formula  space group  functional  unit cell volume [Å³]  number of atoms in the cell
MoB2  P63/mmc  r2SCAN+rVV10  109.0  12